Simulation summary

orthorhombic silver antimony disulfide in Pnma, No. 62, (100) face, 12.3 Å film
functional: HSEsol+SOC
surface electron affinity: 4.87 eV

tetragonal ordered AlAs0.5P0.5 in P-4m2, No. 115, (001) face, terminated by half a plane of Al, with As beneath, from the bulk band edges
functional: HSE06
surface electron affinity: 3.82 eV